r²SCAN predicts that CrGe [P213] (ε_biax = +1.5% in the (001) plane) (remark: without LO-TO splitting) has an ω_max(Γ) of 298 cm^-1.